Computed values

* YbHgPb (P6₃/mmc): r2SCAN meta-GGA unit cell volume (6 atoms) 161.2 Å³, volume per atom 26.86 Å³
* ScSbSeTe₂ (R3m): DFT-LDA unit cell volume (hexagonal axes, 15 atoms) 413.8 Å³